First-principles data

RbNa2NiO2 in I4/mmm by DFT-r2SCAN -> VB1–VB2 splitting in the spin channel of the VBM 0.50 eV
Cs2NiO2 in I4/mmm by r2SCAN+U+rVV10 -> VB1–VB2 splitting in the spin channel of the VBM 0.00 eV
Li2AgOsCl8 in P-1 by r2SCAN+rVV10 -> VB1–VB2 splitting in the spin channel of the VBM 0.41 eV
Ca2TaWO6 in R3 by r2SCAN+U -> VB1–VB2 splitting in the spin channel of the VBM 0.01 eV
Rb2Y2PaS6 in C2/m by r2SCAN+rVV10 -> VB1–VB2 splitting in the spin channel of the VBM 2.32 eV, absolute energy difference between the majority- and minority-spin VBMs 2.33 eV
Ba4Ru3TaO12 in R-3m by DFT-r2SCAN -> VB1–VB2 splitting in the spin channel of the VBM 0.10 eV
BaMnGeS4 in Fdd2 by r2SCAN+rVV10 -> VB1–VB2 splitting in the spin channel of the VBM 0.00 eV
CeHf2MoO8 in Cmmm by r2SCAN+U -> VB1–VB2 splitting in the spin channel of the VBM 0.00 eV
Cs3Mo2Br9 in P6_3/mmc by r2SCAN+U+rVV10 -> VB1–VB2 splitting in the spin channel of the VBM 0.00 eV
AgCrO2F2 in P21/m by r2SCAN+U -> VB1–VB2 splitting in the spin channel of the VBM 0.00 eV
Pb2VCl6 in R-3 by r2SCAN+U+rVV10 -> VB1–VB2 splitting in the spin channel of the VBM 0.00 eV
Li2Ba2PuO6 in R-3m by DFT-r2SCAN -> VB1–VB2 splitting in the spin channel of the VBM 0.95 eV
Na2MnGeO4 in Pc by r2SCAN+U -> VB1–VB2 splitting in the spin channel of the VBM 0.00 eV
Ag2CoI4 in I-42m by r2SCAN+U+rVV10 -> VB1–VB2 splitting in the spin channel of the VBM 0.00 eV
LaMnN3 in P-1 by DFT-r2SCAN -> VB1–VB2 splitting in the spin channel of the VBM 0.36 eV
tavorite LiFe(PO4)(OH) by r2SCAN+U -> VB1–VB2 splitting in the spin channel of the VBM 0.02 eV